First-principles data

[PET-MAD-S 1.6+D3(BJ) (machine-learned potential)] β-indium(II) selenide: volume of the unit cell (8 atoms) = 235.5 Å³
[PET-OMAD-S (machine-learned potential)] ZrSnCl₆ [R3̄]: volume of the conventional unit cell (hexagonal axes, Z = 3) = 655.2 Å³, volume per atom = 27.30 Å³
[DFT (r2SCAN)] NiCoV [Cmcm]: volume of the unit cell (Z = 4) = 136.0 Å³
[DFT (r2SCAN)] TlCu₂La₂ [P4/mbm]: unit-cell volume (Z = 2) = 245.7 Å³, volume per atom = 24.57 Å³
[SevenNet-l3i5 (machine-learned potential)] Cu₂SrO₂ [I4₁/amd]: volume of the unit cell (20 atoms) = 300.9 Å³
[DFT (PBE)] Ni₂PdPt₃Fe₂ [Pmm2]: conventional cell volume (8 atoms) = 109.6 Å³
[DFT (r2SCAN)] In₃NaO₂F₆ [P3̄m1]: volume of the unit cell = 175.4 Å³, number of atoms in the cell = 12
[DFT (r2SCAN)] BaTaAg [Pmma]: unit cell volume = 1442 Å³, number of atoms in the cell = 48, volume per atom = 30.04 Å³
[DFT (r2SCAN)] Pt₂TiScSr [I4̄m2]: unit cell volume = 221.1 Å³, number of formula units Z = 2
[DFT (r2SCAN)] Sc₃Se₄ [Pm3̄m]: unit cell volume = 157.6 Å³, number of formula units Z = 1
[GFN1-xTB (tight binding)] GeSi₈C [R3m]: cell volume V (hexagonal axes) = 598.8 Å³, number of atoms in the cell = 30
[DFT (PBEsol)] In₃Co₂Hf₃ [P6̄2m]: unit-cell volume = 143.7 Å³, number of formula units Z = 1
[DFT-LDA] ZnHgSeTe [R3m]: cell volume V (hexagonal axes) = 326.7 Å³, number of atoms in the cell = 12
[r2SCAN+rVV10] TaLaBa₂O₆ [Fm3̄m]: volume of the unit cell = 651.5 Å³, number of atoms in the cell = 40
[DFT (r2SCAN)] K3Li3P2 [R-3m]: volume of the unit cell (hexagonal axes, 24 atoms) = 639.1 Å³, volume per atom = 26.63 Å³
[DFT (r2SCAN)] CdAuAgSiSe₄ [I4̄]: unit cell volume (Z = 2) = 408.2 Å³, volume per atom = 25.51 Å³